r²SCAN gives V2B3 (space group Cmcm) a unit cell volume of 164.6 Å³ and a number of atoms in the cell of 20.
PET-OMat-S (machine-learned potential) predicts that Li2GeCrS6 (space group No. 146) has a unit cell volume (hexagonal axes, Z = 3) of 552.6 Å³.